Simulation summary

r2SCAN run on ZnGaSbTe (space group R3m, no. 160) finished: volume per atom = 28.8 A^3/atom